First-principles data

## CsGdBeF₆ (P2₁/m)
r2SCAN results
E_above_hull: 0.0 meV atom⁻¹
cohesion energy: 5.39 eV atom⁻¹
ρ: 5.04 g/cc